{"formula": "A-type dysprosium(III) oxide", "xc": "r²SCAN", "unit cell volume [Å³]": 67.83, "number of formula units Z": 1}